{"formula": "Ni5Ge", "sg": "Cmme", "xc": "r²SCAN", "elastic constant C44 [GPa]": 115, "elastic constant C55 [GPa]": 54.7, "elastic constant C66 [GPa]": 120}
{"formula": "TaNi3", "sg": "P6_3/mmc", "xc": "GGA-PBEsol", "DOS within ~0.2 eV of EF [states/eV per atom]": 0.509, "arithmetic mean of the Voigt and Reuss shear moduli [GPa]": 105.5, "Hill-averaged Young's modulus [GPa]": 277.0, "elastic tensor component C11 [GPa]": 429.1, "elastic tensor component C12 [GPa]": 171.7, "elastic tensor component C13 [GPa]": 148.6}
{"formula": "Ba2SrWO6", "sg": "P2_1/c", "xc": "r²SCAN", "elastic constant C46 [GPa]": 3.5}
{"formula": "Ca2MgAs2", "sg": "Cmc2_1", "case": "interstitial hydrogen (H_{i})", "xc": "r²SCAN+rVV10 with HSE06 band edges", "E(-/+) - E_VBM [eV]": 0.84, "E_CBM - E(-/+) [eV]": 1.06}
{"formula": "Ca11GaP9", "sg": "Iba2", "xc": "r²SCAN", "ΔE(VB1–VB2) [eV]": 0.07}
{"formula": "LuTa3O9", "sg": "P2_1/m", "xc": "r²SCAN", "average volume per atom [A^3/atom]": 12.1}
{"formula": "BiPtSbO6", "sg": "P-31c", "xc": "r²SCAN", "principal EFG component Vzz at the Bi site [×10²¹ V/m²]": -13.2, "electric field gradient asymmetry η at the bismuth nucleus": 0.00, "Bi quadrupolar coupling constant CQ (absolute value) [MHz]": 135, "highest pure quadrupole resonance frequency of bismuth [MHz]": 22.5, "principal EFG component Vzz at the Sb site [×10²¹ V/m²]": 7.06, "electric field gradient asymmetry η at the antimony nucleus": 0.00}
{"formula": "Fe2P-type Pd2Ge", "xc": "r²SCAN, for the best-conducting or the mean polarisation", "remark": "above a zero of ε1 at 1.05 eV that is too damped to count", "energy ħω_pl of the lowest plasma resonance (highest-conductivity or mean polarisation) [eV]": 15.90}
{"formula": "CaZnOSe", "sg": "Pnma", "xc": "r²SCAN", "hole effective mass along b [m0]": 0.20, "c-axis hole mass mh,c [m0]": 1.7, "hole effective mass along a [m0]": 2.2}
{"formula": "Na4PdU3N8", "sg": "C2/m", "xc": "r²SCAN", "energy above the convex hull [meV/atom]": 68, "crystal binding energy relative to isolated atoms [eV per atom]": 4.86, "mass per unit volume [g/cc]": 7.45, "formation energy E_f calculated with spin–orbit coupling (SOC) [eV per atom]": -0.960}
{"formula": "C10H16FeN6O2", "sg": "Cc", "xc": "r²SCAN+rVV10", "theoretical lowest direct bandgap [eV]": 2.36}
{"formula": "CaIrIn4", "sg": "Pmma", "xc": "r²SCAN", "absorptive part of the interband relative permittivity at 3 eV": 14, "absorptive part of the interband relative permittivity at 5 eV": 7.1}
{"formula": "tin sesquioxide", "sg": "R-3", "case": "electrons", "xc": "r²SCAN + spin-orbit coupling", "maximum power factor per unit relaxation time (PF/τ) at room temperature [×10¹⁰ W/(m K² s)]": 36, "maximum power factor per unit relaxation time (PF/τ) at 600 K [×10¹⁰ W/(m K² s)]": 67, "maximum power factor per unit relaxation time (PF/τ) at 900 K [×10¹⁰ W/(m K² s)]": 83}
{"formula": "TaCuGa2", "sg": "P4/mmm", "xc": "r²SCAN", "theoretical SOC-corrected band gap [eV]": 0.00}
{"formula": "BaCrUO6", "sg": "C2", "xc": "r²SCAN+U", "magnitude of ms(Cr) with SOC [Bohr magnetons]": 1.65, "total ms (with SOC) [μB per formula unit]": 2.00}
{"formula": "In3AlSb4", "sg": "Pmm2", "xc": "HSE", "heat of formation [eV per atom]": -0.24}
{"formula": "Y2HfO5", "sg": "Pnma", "xc": "r²SCAN", "compression modulus [GPa]": 160}
{"formula": "AlPu3S6", "sg": "Cmc2_1", "xc": "r²SCAN", "closest Al–S contact distance [Å]": 2.25, "closest Pu–S contact distance [Å]": 2.71}
{"formula": "Mg2HgTe3", "sg": "Cc", "xc": "r²SCAN + spin-orbit coupling", "undoped thermopower S at 900 K with relaxation time inversely proportional to the DOS [μV/K]": -825}
{"formula": "Sc4In", "sg": "I4/mmm", "xc": "r²SCAN", "principal EFG component Vzz at the In site [×10²¹ V/m²]": -7.42, "electric field gradient asymmetry η at the indium nucleus": 0.00, "In quadrupolar coupling constant CQ (absolute value) [MHz]": 139, "highest pure quadrupole resonance frequency of indium [MHz]": 23.1}
{"formula": "brownmillerite-type Ca2MnFeO5", "xc": "r²SCAN + spin-orbit coupling", "orbital moment μL of Mn for b-axis magnetisation [Bohr magnetons]": -0.023}
{"formula": "NiRhAs6", "sg": "C2/m", "xc": "r²SCAN", "degree of elongation of the equilibrium particle shape": 1.01, "flatness of the Wulff construction": 1, "Wulff area ratio A_{hkl}/A_total for the dominant form [%]": 18, "weighted surface energy of the Wulff shape [J m⁻²]": 0.86, "formation energy of a 5 nm nanoparticle [eV per atom]": -0.192, "equilibrium morphology sphericity": 0.94}
{"formula": "CaB2C2", "sg": "I4/mcm", "xc": "r²SCAN", "energy above the convex hull [meV/atom]": 0.0, "crystal binding energy relative to isolated atoms [eV per atom]": 6.37, "mass per unit volume [g/cc]": 2.70}
{"formula": "amorphous 61.3Ta2O5·38.7ZnO", "xc": "r²SCAN with HSE06's shift", "remark": "a learned potential made the glass", "theoretical Tauc gap energy ET [eV]": 4.69, "n(633 nm)": 2.121}
{"formula": "Na2MgZrTe4", "sg": "P2/m", "xc": "r²SCAN", "frequency of the lowest Γ-point optical mode (negative values denote imaginary frequencies) [cm⁻¹]": 39.78}
{"formula": "C13H11Cl2NO4", "sg": "P-1", "xc": "r²SCAN+rVV10", "average volume per atom [A^3/atom]": 10.2}
{"formula": "Sc2Si4O11", "sg": "P2_1/c", "xc": "r²SCAN", "heat of formation [eV per atom]": -3.25}
{"formula": "Cs3B3Se10", "sg": "P-1", "xc": "r²SCAN+rVV10", "valence-band hole effective mass at an angle of 15° to a [m0]": 1.2, "hole effective mass at 21° from [1−10] [m0]": 2.3, "valence-band hole effective mass at an angle of 2° to the reciprocal axis c* [m0]": 32}
{"formula": "Mg5RhAg", "sg": "P4/mmm", "xc": "GGA-PBEsol", "DOS within ~0.2 eV of EF [states/eV per atom]": 0.426, "arithmetic mean of the Voigt and Reuss shear moduli [GPa]": 25.42, "Hill-averaged Young's modulus [GPa]": 66.80, "elastic tensor component C11 [GPa]": 101.7, "elastic tensor component C12 [GPa]": 29.12, "elastic tensor component C13 [GPa]": 50.80}
{"formula": "Cs2PdI2Br4", "sg": "I4/mmm", "case": "neutral cesium-site vacancy (V_{Cs}), 36-atom supercell, referenced to the pure elements", "xc": "SevenNet-0 (machine-learned potential)", "energy of formation [eV]": 3.39}
{"formula": "ScPd4Au3", "sg": "I4/mmm", "xc": "r²SCAN", "theoretical SOC-corrected band gap [eV]": 0.00}
{"formula": "RhIr2Pt", "sg": "P4mm", "xc": "r²SCAN", "product of resistivity and electron mean free path along the least favourable axis [×10⁻¹⁶ Ω m²]": 6.90}